We ran DFT-PBEsol on CaSiO$_3$ (No. 74) and found that its volume of the unit cell is 182.1 Å³ and its number of formula units Z is 4.
We ran DFT (r2SCAN) on Mn$_3$Si (No. 139) and found that its cell volume (Z = 2) is 96.24 Å³.
When WZn$_2$O$_4$ (No. 15) is calculated with DFT (r2SCAN), the volume of the unit cell (Z = 4) is 374.1 Å³.
We ran DFT (r2SCAN) on Al$_2$La$_2$Ge (No. 63) and found that its cell volume is 518.1 Å³ and its number of atoms in the cell is 20.
When Na$_2$SiS$_3$ (No. 12) is calculated with SG4, the volume of the conventional unit cell is 535.6 Å³ and the number of atoms in the cell is 24.
When CoFe$_8$ (No. 139) is calculated with r2SCAN+rVV10, the unit cell volume (Z = 2) is 207.5 Å³ and the volume per atom is 11.53 Å³.
We ran DFT (r2SCAN) on ordered LiMgHg$_{0.5}$Cd$_{2.5}$ (No. 11) and found that its unit cell volume (20 atoms) is 395.4 Å³.
When Sc$_3$Ag$_4$LuS$_8$ (No. 6) is calculated with DFT (r2SCAN), the cell volume V (Z = 1) is 327.0 Å³ and the volume per atom is 20.44 Å³.
When Ga$_2$Ge$_2$Te$_7$ (No. 12) is calculated with DFT-PBEsol, the cell volume V (Z = 2) is 793.0 Å³.
We ran DFT (r2SCAN) on In$_2$La$_4$NaN$_3$ (No. 166) and found that its volume of the unit cell (hexagonal axes, 30 atoms) is 714.0 Å³.
When Ni6MoO8 (Fm-3m) is calculated with r2SCAN+U, the unit cell volume (Z = 4) is 599.4 Å³.
We ran AM05 on AgInTe2 (R3m) and found that its volume of the unit cell (hexagonal axes, Z = 3) is 326.8 Å³.
We ran GAM on cubic Laves phase Cr$_2$Ta and found that its volume of the unit cell is 330.0 Å³, its number of formula units Z is 8 and its volume per atom is 13.75 Å³.
When anatase HfO$_2$ (No. 141) is calculated with DFT-PBEsol, the volume of the unit cell (12 atoms) is 167.0 Å³.
We ran r2SCAN+rVV10 on LiHfPtTl (F-43m) and found that its unit cell volume (Z = 4) is 273.8 Å³.
We ran r2SCAN+U on Pb2MgPuO6 (P21/c) and found that its cell volume V (20 atoms) is 281.4 Å³.
When SrSeBr (No. 64) is calculated with r2SCAN+rVV10, the unit cell volume (24 atoms) is 722.9 Å³.
When AuSiAs (No. 160) is calculated with r2SCAN+SOC, the unit cell volume (hexagonal axes, Z = 3) is 203.1 Å³.
We ran DFT (r2SCAN) on Ti3CN2 (P-3m1) and found that its cell volume is 58.17 Å³, its number of formula units Z is 1 and its volume per atom is 9.694 Å³.
We ran DFT (r2SCAN) on BiCa$_2$ScO$_6$ (No. 146) and found that its unit cell volume (hexagonal axes, 30 atoms) is 396.7 Å³ and its volume per atom is 13.22 Å³.
When Al$_5$Co$_4$Rh (No. 123) is calculated with PET-OMat-S (machine-learned potential), the unit cell volume is 120.0 Å³ and the number of atoms in the cell is 10.
We ran r2SCANh on δ-Er$_2$S$_3$ (No. 11) and found that its volume of the conventional unit cell is 690.9 Å³ and its number of atoms in the cell is 30.
We ran GFN1-xTB (tight binding) on MoW$_6$ (No. 2) and found that its volume of the conventional unit cell (Z = 1) is 120.8 Å³.
When HgIn2Te4 (Ama2) is calculated with DFT (LDA), the unit cell volume (28 atoms) is 949.1 Å³.
We ran r2SCAN+rVV10 on LuLaS$_2$ (No. 123) and found that its cell volume V is 89.50 Å³, its number of atoms in the cell is 4 and its volume per atom is 22.38 Å³.
We ran r2SCAN+rVV10 on CdTlRbTe$_3$ (No. 9) and found that its cell volume V is 3739 Å³ and its number of formula units Z is 16.
When HfSi$_5$N$_8$ (No. 166) is calculated with DFT-PBE, the unit cell volume (hexagonal axes) is 392.6 Å³ and the number of formula units Z is 3.
When Zn$_2$RbAsSe (No. 119) is calculated with PET-OMAD-S+D3(BJ) (machine-learned potential), the unit cell volume is 269.1 Å³, the number of formula units Z is 2 and the volume per atom is 26.91 Å³.
When ordered Na$_2$SnSe$_{1.5}$S$_{0.5}$Te (No. 1) is calculated with r2SCAN0, the unit cell volume is 403.2 Å³ and the number of atoms in the cell is 12.
We ran DFT-PBEsol on Cu$_2$AuGeTe$_4$ (No. 42) and found that its unit cell volume (Z = 4) is 864.1 Å³ and its volume per atom is 27.00 Å³.
When MoRh (P21/m) is calculated with r2SCAN+SOC, the volume of the unit cell (Z = 2) is 57.92 Å³.
When MnNbB (No. 189) is calculated with DFT (r2SCAN), the unit cell volume is 99.18 Å³ and the number of atoms in the cell is 9.